{"compound": "ScTi4N5", "space_group": "Immm", "method": "r2SCAN meta-GGA", "formation energy from the elements [eV/atom]": -2.0}
{"compound": "Zr2Si5C7", "space_group": "R3m", "method": "r2SCAN meta-GGA", "formation energy from the elements [eV/atom]": -0.2}